DFT results

formula  space group  functional  T_MF [K]  Curie–Weiss temperature [K]  energy span of the magnon dispersion [meV]  maximum spin wave speed c_max [km s⁻¹]
C12H12N4NiO4  Fddd, no. 70  r2SCAN+rVV10  58  -58  15  12